DFT results

[rev-vdW-DF2] TiGe3 in I4/mmm (remark: doubtful: the cell is unstable against strain in DFT): C11 = 109.8 GPa, C12 = 125.5 GPa, C13 = 57.20 GPa, C33 = 115.6 GPa, C44 = -17.81 GPa
[DFT-HSE06] Na2CdO2 in I4/mmm: calculated direct band gap = 2.87 eV
[rev-vdW-DF2] orthorhombic LiBH4: average volume per atom = 8 Å³/atom
[r²SCAN+rVV10] NdGaSb2 in C222_1: formation enthalpy = -0.8 eV per atom
[PBE+SOC] Nb2TaC3 in P-3m1: DOS near E_F (about ±0.2 eV) = 0.323 states/eV per atom
[DFT-r2SCAN] L12 ScAl3 in Pm-3m, (110) in-plane biaxial strain of -4.5%: DOS near E_F (about ±0.2 eV) = 0.305 states/eV per atom, avg. Fermi velocity v_F = 7.331 10⁵ m/s, direction-averaged Drude plasma frequency = 5.947 eV, direction-averaged resistivity scaling figure of merit (ρ_0λ) = 12.72 10⁻¹⁶ Ω m², E_strained − E_unstrained = 53.02 meV per atom, half-trace of the in-plane stress tensor (compression negative) = -11.77 GPa
[time-dependent LDA] Re3Tc in Pm-3m: position of the main maximum of −Im(1/ε) in TD-DFT = 29.0 eV
[DFT-PBEsol] Ti5CN4 in R-3m, -3% biaxial strain in the (11-20) plane: length of lattice vector a = 2.934 angstrom, c = 35.52 angstrom, crystal density = 5.644 g/cc, average nearest-neighbour interatomic distance = 2.045 angstrom, shortest C–neighbor distance in the first coordination shell = 2.057 angstrom, first-shell C bond distance (max.) = 2.102 angstrom
[DFT-PBE] Ho3ScO6 in R-3 (remark: 4f moments left out): total magnetic moment per atom = 0.0 μ_B/atom
[DFT-PBE] alpha-LiAlO2 in R-3m: hole conductivity effective mass (directional harmonic mean) = 1.758 m_e
[DFT-r2SCAN] LiMg3Mn2Te6 in P1: maximum atomic magnetic moment μ_max = 4.30 μB, saturation magnetic polarisation J_s = 0.27 T, abs((N_↑ − N_↓)/(N_↑ + N_↓)) at E_F = 100 %, E(lowest non-FM order) − E(FM) = 26 meV per magnetic atom
[r²SCAN+rVV10] LiBeBN2 in Pmma: total magnetic moment per atom = 0.0 μ_B/atom
[PBE0] CoScF6 in R-3: average volume per atom = 15 Å³/atom
[DFT-PBEsol] RuNiGe2 in P4/mmm: average volume per atom = 13 Å³/atom
[r²SCAN+rVV10] RbBaAlF6 in F-43m: crystal density = 4.56 g/cc, energy above the convex hull of competing phases = 11 meV per atom, cohesive energy = 5.24 eV per atom
[DFT-r2SCAN] W3Mn3B4 in Amm2: total magnetic moment per atom = 0.0 μ_B/atom